Calculated properties

amorphous TiO$_{2}$-Nb$_{2}$O$_{5}$-Bi$_{2}$O$_{3}$-TeO$_{2}$ (molar ratio 44.2:6.1:4.4:45.3) by r²SCAN+rVV10 (remark: a learned potential made the glass) => harmonic vibrational heat capacity per unit mass at 100 K 0.191 J/(g K), harmonic vibrational heat capacity per unit mass at 150 K 0.280 J/(g K), harmonic vibrational heat capacity per unit mass at 200 K 0.349 J/(g K), harmonic vibrational heat capacity per unit mass at 250 K 0.400 J/(g K), harmonic vibrational heat capacity per unit mass at 300 K 0.438 J/(g K), harmonic vibrational heat capacity per unit mass at 400 K 0.487 J/(g K)
Rb3Cu5Se5 (C2221) by DFT-PBEsol => G 12 GPa, elastic modulus 31 GPa